| Crystal | Space group | Method | Result |
|---|---|---|---|
| BiGd₂O₂ | I4/mmm, #139 | r2SCAN | mean phonon frequency ⟨ω⟩ for Gd atoms 129 1/cm; mean phonon frequency ⟨ω⟩ for Bi atoms 64 1/cm; mean phonon frequency ⟨ω⟩ for O atoms 419 1/cm |
| SrGeF | R3̄m, #166 | r2SCAN | mean phonon frequency ⟨ω⟩ for Sr atoms 126 1/cm; mean phonon frequency ⟨ω⟩ for Ge atoms 161 1/cm; mean phonon frequency ⟨ω⟩ for F atoms 232 1/cm |
| UCrSe₃ | Pnma, #62 | r2SCAN | mean phonon frequency ⟨ω⟩ for Cr atoms 179 1/cm; mean phonon frequency ⟨ω⟩ for U atoms 78 1/cm; mean phonon frequency ⟨ω⟩ for Se atoms 137 1/cm |
| Sn2S3 | P21/m | r2SCAN+rVV10 | mean phonon frequency ⟨ω⟩ for Sn atoms 109 1/cm; mean phonon frequency ⟨ω⟩ for S atoms 222 1/cm |
| WMo3 | Fm-3m | r2SCAN | mean phonon frequency ⟨ω⟩ for W atoms 147 1/cm; mean phonon frequency ⟨ω⟩ for Mo atoms 204 1/cm |
| ZrCaO₃ | R3̄, #148 | r2SCAN | mean phonon frequency ⟨ω⟩ for Ca atoms 227 1/cm; mean phonon frequency ⟨ω⟩ for Zr atoms 231 1/cm; mean phonon frequency ⟨ω⟩ for O atoms 413 1/cm |
| Zn3GaRhO6 | R3m | r2SCAN | mean phonon frequency ⟨ω⟩ for Zn atoms 189 1/cm; mean phonon frequency ⟨ω⟩ for Ga atoms 254 1/cm; mean phonon frequency ⟨ω⟩ for Rh atoms 245 1/cm; mean phonon frequency ⟨ω⟩ for O atoms 480 1/cm |
| half-Heusler BiPtDy | - | r2SCAN | ⟨ωph⟩ 102 1/cm; equivalent Debye temperature for the first phonon frequency moment 195 K; widest gap in the phonon density of states 0 1/cm; zero-point vibrational energy (ZPVE) 18.9 meV atom⁻¹; mass-specific isochoric heat capacity at 298 K 0.129 J/g·K |